DFT results

formula & functional & remark & result & measured \\
\hline
P21/m V2O5(001) on Pmn21 Ag3PS4(110) & r2SCAN+rVV10 with HSE06 band edges & - & band offset VBM(V2O5) − VBM(Ag3PS4) -2.23 eV; band offset CBM(V2O5) − CBM(Ag3PS4) -1.69 eV & - \\
P63mc InN(11-20)/F-43m GaAs(110) interface & r2SCAN+rVV10 with dielectric-dependent hybrid r2SCAN band edges & this method missed its lab check & band offset VBM(InN) − VBM(GaAs) -0.87 eV; band offset CBM(InN) − CBM(GaAs) -1.46 eV & the interface of InN with GaAs: valence band offset = 0.94 eV (in size, (111) face, InN on GaAs(111), type II, photoemission), conduction band offset = 1.66 eV (in size, (111) face, InN on GaAs(111), type II, photoemission) \\
Fm-3m Na2S(111)/Fm-3m Na2Te(111) interface & r2SCAN+rVV10 with HSE06 band edges & - & band offset VBM(Na2S) − VBM(Na2Te) -0.610 eV; band offset CBM(Na2S) − CBM(Na2Te) 0.256 eV & - \\
Fm-3m ThO2(111) on Fm-3m Rb2Te(111) & r2SCAN+rVV10 with HSE06 band edges & - & band offset VBM(ThO2) − VBM(Rb2Te) -2.45 eV; band offset CBM(ThO2) − CBM(Rb2Te) 1.06 eV & - \\
P-3m1 SnSe2(0001)/Cm ScAl3N4(010) [wurtzite (11-20)] interface & r2SCAN+rVV10 with HSE06 band edges & - & band offset VBM(SnSe2) − VBM(ScAl3N4) 0.180 eV; band offset CBM(SnSe2) − CBM(ScAl3N4) -3.59 eV & - \\
Pm-3m RbCaF3(100) on P42/mnm MnF2(100) & r2SCAN+rVV10 with HSE06 band edges & - & band offset VBM(RbCaF3) − VBM(MnF2) -3.76 eV; band offset CBM(RbCaF3) − CBM(MnF2) 0.139 eV & - \\
Cmc21 Zn2PN3(100)/F-43m AlSb(110) interface & r2SCAN+rVV10 with HSE06 band edges & - & band offset VBM(Zn2PN3) − VBM(AlSb) -1.59 eV; band offset CBM(Zn2PN3) − CBM(AlSb) 1.07 eV & - \\
P-4m2 AlGaAs2(100) [zincblende (110)]/I-42m Cu2WS4(001) interface, coincidence cell 2 & r2SCAN+rVV10 with HSE06 band edges & - & band offset VBM(AlGaAs2) − VBM(Cu2WS4) 1.46 eV; band offset CBM(AlGaAs2) − CBM(Cu2WS4) 0.913 eV & - \\
F-43m ErAuSn(100) on P-4m2 InGaSb2(100) [zincblende (110)] & r2SCAN+rVV10 with HSE06 band edges & 4f levels left out & band offset VBM(ErAuSn) − VBM(InGaSb2) 0.07 eV; band offset CBM(ErAuSn) − CBM(InGaSb2) -0.02 eV & - \\
Fd-3m MgSc2S4(110)/Pnma GeSe(001) interface & r2SCAN+rVV10 with HSE06 band edges & - & band offset VBM(MgSc2S4) − VBM(GeSe) -1.68 eV; band offset CBM(MgSc2S4) − CBM(GeSe) -0.40 eV & - \\
P-4m2 Si3Ge(112) [diamond structure (110)]/Fm-3m CaF2(110) interface & r2SCAN+rVV10 with HSE06 band edges & - & band offset VBM(Si3Ge) − VBM(CaF2) 6.91 eV; band offset CBM(Si3Ge) − CBM(CaF2) -1.76 eV & - \\
I4/mmm Nd2O2Te(101) on Cmcm CaSO4(001), fit 2 & r2SCAN+rVV10 with HSE06 band edges & 4f levels left out & band offset VBM(Nd2O2Te) − VBM(CaSO4) 3.80 eV; band offset CBM(Nd2O2Te) − CBM(CaSO4) -2.24 eV & - \\
I41/a BaWO4(001)/Fm-3m NiO(100) interface & r2SCAN+rVV10 with HSE06 band edges & - & band offset VBM(BaWO4) − VBM(NiO) -2.26 eV; band offset CBM(BaWO4) − CBM(NiO) -0.68 eV & - \\
P212121 BaSiO3(001) on F-43m ZnS(110) & r2SCAN+rVV10 with HSE06 band edges & - & band offset VBM(BaSiO3) − VBM(ZnS) -1.94 eV; band offset CBM(BaSiO3) − CBM(ZnS) 1.11 eV & - \\
F-43m GaAs(110) on R-3m Ba3V2O8(01-12) & r2SCAN+rVV10 with HSE06 band edges & - & band offset VBM(GaAs) − VBM(Ba3V2O8) 3.73 eV; band offset CBM(GaAs) − CBM(Ba3V2O8) -0.302 eV & - \\
R-3m Bi2Te3(0001) on R-3m AgScO2(01-12) & r2SCAN+rVV10 with HSE06 band edges & - & band offset VBM(Bi2Te3) − VBM(AgScO2) 0.678 eV; band offset CBM(Bi2Te3) − CBM(AgScO2) -2.58 eV & - \\
Pn-3m Cu2O(110)/Pm-3m K3AuO(110) interface & r2SCAN+rVV10 with HSE06 band edges & - & band offset VBM(Cu2O) − VBM(K3AuO) 0.305 eV; band offset CBM(Cu2O) − CBM(K3AuO) 0.850 eV & - \\
P2/c ZnWO4(111)/P2/c InNbO4(11-1) interface & r2SCAN+rVV10 with HSE06 band edges & - & band offset VBM(ZnWO4) − VBM(InNbO4) 0.18 eV; band offset CBM(ZnWO4) − CBM(InNbO4) -0.34 eV & - \\
R-3m RbLaSe2(0001) on P4/nmm SnO(001) & r2SCAN+rVV10 with HSE06 band edges & - & band offset VBM(RbLaSe2) − VBM(SnO) 0.31 eV; band offset CBM(RbLaSe2) − CBM(SnO) 2.94 eV & - \\
I-42m Cu2CdGeTe4(001)/I41/amd Mg2NF(001) interface & r2SCAN+rVV10 with HSE06 band edges & - & band offset VBM(Cu2CdGeTe4) − VBM(Mg2NF) 1.34 eV; band offset CBM(Cu2CdGeTe4) − CBM(Mg2NF) -1.81 eV & - \\
Pca21 ZrO2(110)/Pnma Ca2Si(011) interface & r2SCAN+rVV10 with HSE06 band edges & - & band offset VBM(ZrO2) − VBM(Ca2Si) -5.06 eV; band offset CBM(ZrO2) − CBM(Ca2Si) -0.24 eV & - \\
Pna21 ZnCl2(010)/P4/nmm LaCuOS(001) interface & r2SCAN+rVV10 with HSE06 band edges & - & band offset VBM(ZnCl2) − VBM(LaCuOS) -2.83 eV; band offset CBM(ZnCl2) − CBM(LaCuOS) -0.12 eV & - \\
P-4m2 InGaAs2(100) [zincblende (110)]/P42/mnm RuIn3(101) interface & r2SCAN+rVV10 with HSE06 band edges & - & band offset VBM(InGaAs2) − VBM(RuIn3) 0.0487 eV; band offset CBM(InGaAs2) − CBM(RuIn3) 0.0485 eV & - \\
Pmc21 AlGaN2(100) [wurtzite (11-20)]/P63mc ZnO(11-20) interface, coincidence cell 2 & r2SCAN+rVV10 with HSE06 band edges & - & band offset VBM(AlGaN2) − VBM(ZnO) 0.464 eV; band offset CBM(AlGaN2) − CBM(ZnO) 2.33 eV & - \\
Pnma Sb2S3(100)/Fm-3m BaO(100) interface & r2SCAN+rVV10 with HSE06 band edges & - & band offset VBM(Sb2S3) − VBM(BaO) -0.87 eV; band offset CBM(Sb2S3) − CBM(BaO) -2.31 eV & - \\
Fm-3m BaF2(111)/Fm-3m PbF2(111) interface & r2SCAN+rVV10 with HSE06 band edges & - & band offset VBM(BaF2) − VBM(PbF2) -2.18 eV; band offset CBM(BaF2) − CBM(PbF2) 1.22 eV & - \\
P63/mmc MoSe2(0001)/Cmc21 BaMgF4(010) interface & r2SCAN+rVV10 with HSE06 band edges & - & band offset VBM(MoSe2) − VBM(BaMgF4) 4.90 eV; band offset CBM(MoSe2) − CBM(BaMgF4) -3.17 eV & - \\
I41/amd BaCu2O2(001)/Fm-3m Na2Se(111) interface & r2SCAN+rVV10 with HSE06 band edges & - & band offset VBM(BaCu2O2) − VBM(Na2Se) 0.91 eV; band offset CBM(BaCu2O2) − CBM(Na2Se) 0.54 eV & - \\
P63/mmc GaS(0001)/Immm Na2PtO2(001) interface & r2SCAN+rVV10 with HSE06 band edges & - & band offset VBM(GaS) − VBM(Na2PtO2) -1.28 eV; band offset CBM(GaS) − CBM(Na2PtO2) -2.19 eV & - \\
R-3m LiRhO2(0001)/P-3m1 MgCl2(0001) interface & r2SCAN+rVV10 with HSE06 band edges & - & band offset VBM(LiRhO2) − VBM(MgCl2) 5.04 eV; band offset CBM(LiRhO2) − CBM(MgCl2) 1.42 eV & - \\
P4/nmm BiOF(001)/Cmce BaB2Se6(001) interface & r2SCAN+rVV10 with HSE06 band edges & - & band offset VBM(BiOF) − VBM(BaB2Se6) -2.16 eV & - \\
F-43m AlP(110)/Ibam SiS2(010) interface & r2SCAN+rVV10 with HSE06 band edges & - & band offset VBM(AlP) − VBM(SiS2) 0.755 eV; band offset CBM(AlP) − CBM(SiS2) -0.856 eV & - \\